We ran r²SCAN on Zr2Nb2Pd in I4/mmm and found that its volume of the conventional unit cell (Z = 2) is 190.5 Å³.
When Sr2LaH7 in Immm, no. 71 is calculated with r²SCAN+rVV10, the volume of the conventional unit cell (20 atoms) is 281.8 Å³.
When Lu3CrO6 in Ia-3, no. 206 is calculated with r²SCAN+U, the volume of the conventional unit cell is 1028 Å³, the number of formula units Z is 8 and the volume per atom is 12.85 Å³.
We ran MACE-MPA-0 (machine-learned potential) on primitive-mixed CuAu Cu2ZnSnS4 and found that its volume of the conventional unit cell (8 atoms) is 163.3 Å³.
We ran PBE+D3(BJ) on WMo3S8 in P-6m2, no. 187 and found that its volume of the conventional unit cell is 207.7 Å³, its number of formula units Z is 1 and its volume per atom is 17.31 Å³.
When CTe2 in Ibam, no. 72 is calculated with optPBE-vdW, the volume of the conventional unit cell is 442.6 Å³ and the number of formula units Z is 4.
We ran r²SCAN+U on Cr2(PO4)(P2O7) in C2/c, no. 15 and found that its volume of the conventional unit cell (Z = 4) is 763.5 Å³ and its volume per atom is 11.93 Å³.
We ran PET-OMAD-S (machine-learned potential) on PbSi in P63mc, no. 186 and found that its volume of the conventional unit cell is 118.1 Å³ and its number of formula units Z is 2.
We ran PET-OMat-S (machine-learned potential) on ZrTiCSe in R3m and found that its volume of the conventional unit cell (hexagonal axes, 12 atoms) is 179.9 Å³.
We ran r²SCAN on TiTa3 in C2/m, no. 12 and found that its volume of the conventional unit cell is 142.3 Å³ and its number of atoms in the cell is 8.
When CoAlGe in P4/nmm is calculated with r²SCAN, the volume of the conventional unit cell is 84.37 Å³ and the number of formula units Z is 2.
We ran r²SCAN on NbMo2Pt in Ama2, no. 40 and found that its volume of the conventional unit cell is 257.4 Å³ and its number of atoms in the cell is 16.
When Ba3MgTe2S3 in P63/m, no. 176 is calculated with r²SCAN+rVV10, the volume of the conventional unit cell is 542.5 Å³, the number of formula units Z is 2 and the volume per atom is 30.14 Å³.
When Cd2HgTe3 in P3m1, no. 156 is calculated with vdW-DF3-opt1, the volume of the conventional unit cell (6 atoms) is 208.3 Å³.
When NiSeS in R-3m is calculated with r²SCAN+rVV10, the volume of the conventional unit cell (hexagonal axes) is 308.0 Å³ and the number of formula units Z is 6.
When SrCuO2Br in Cmcm is calculated with r²SCAN+rVV10, the volume of the conventional unit cell is 376.2 Å³, the number of atoms in the cell is 20 and the volume per atom is 18.81 Å³.